We ran r²SCAN with HSE06 band edges on a La dopant on a Ca site in tetragonal Sr2CaWO6 (remark: further charges may be stable; The perfect crystal gains by a distortion that a defect or a carrier set off in another calculation, so it is probably unstable at 0 K, and these numbers are for the undistorted form) and found that its transition level above valence band (+2/+1) is 1.31 eV, its transition level below conduction band (+2/+1) is 3.22 eV, its transition level above valence band (+1/0) is 3.58 eV and its transition level below conduction band (+1/0) is 0.95 eV.
We ran r²SCAN+rVV10 on BaUNpS6 [P-31c] and found that its electron density of states mass is 15 m_e, its effective density of conduction states at 300 K is 1.5e+21 per cm³, its distance to the next conduction band of its spin is 0.07 eV, its hole mass is 23 m_e, its hole density of states mass is 13 m_e and its effective density of valence states at 300 K is 1.2e+21 per cm³.
When KC3O3 [Fddd] is calculated with r2SCAN, the energy of formation is -1.02 eV/atom.
We ran r²SCAN+rVV10 on amorphous Si0.6H0.4 (density 2.170 g/cm³) (remark: a learned potential made the glass) and found that its harmonic heat capacity (100 K) is 0.324 J/(g K), its harmonic heat capacity (150 K) is 0.504 J/(g K), its harmonic heat capacity (200 K) is 0.660 J/(g K), its harmonic heat capacity (250 K) is 0.786 J/(g K), its harmonic heat capacity (300 K) is 0.882 J/(g K) and its harmonic heat capacity (400 K) is 1.01 J/(g K).
We ran r²SCAN+rVV10 on C10H18OS4 [P21] and found that its energy above hull is 105 meV/atom, its cohesive energy is 4.22 eV/atom and its density is 1.45 g/cm³.
We ran r²SCAN + SOC on LiZrNiGa [F-43m] and found that its valence spin splitting is 79 meV and its conduction spin splitting is 0.00 meV.
When MnGaSe3 [Cmc21] (at 600 K) is calculated with r²SCAN+rVV10 (remark: metallic, and in good metals electrons carry most of the heat; the lattice part leaves out scattering by electrons, so may be too high), the lattice thermal conductivity (a) is 2.9 W/(m K), the lattice thermal conductivity (b) is 0.36 W/(m K) and the lattice thermal conductivity (c) is 2.2 W/(m K).
When CuScTiS4 [Imma] is calculated with r²SCAN + SOC (remark: The undoped crystal's own electrons and holes change the coefficient by 10 μV/K or more up to 10²⁰ per cm³ at 300 K, up to 10²⁰ at 600 K and up to 10²⁰ at 900 K, and the second set's often at heavier doping and lower temperature too. Those values hang on the overlap, and on giving electrons and holes the same relaxation time. r2SCAN can close a real gap. HSE06 gives these bands a gap of 0.34 eV), the undoped Seebeck coefficient (a, 300 K) is 46 μV/K, the undoped Seebeck coefficient (a, 600 K) is 14 μV/K, the undoped Seebeck coefficient (a, 900 K) is -7 μV/K, the undoped Seebeck coefficient (b, 300 K) is -28 μV/K, the undoped Seebeck coefficient (b, 600 K) is 11 μV/K and the undoped Seebeck coefficient (b, 900 K) is 41 μV/K.